DFT results

2H-silicon carbide, cobalt replacing silicon by HSE06 hybrid DFT => zero-phonon line energy E_ZPL for capture of a hole by the defect with charge -2 1.66 eV, lattice reorganization energy λ (h⁺ capture, initial q = -2) 0.29 eV, avg. phonon energy (h⁺ capture at q = -2) 86 meV, Huang–Rhys factor (lower bound) for hole capture in the -2 charge state 3.4, classical barrier height Eb for nonradiative h⁺ capture at q = -2 1.62 eV, PL peak position for radiative hole capture by the -2 charge state 1.37 eV